[HSE06] tetragonal ZnCaSrN₂ in I4mm: unit-cell volume (Z = 2) = 176.5 Å³, volume per atom = 17.65 Å³
[r²SCAN] RbMgAuSe2 in P2/c: conventional cell volume (Z = 2) = 285.7 Å³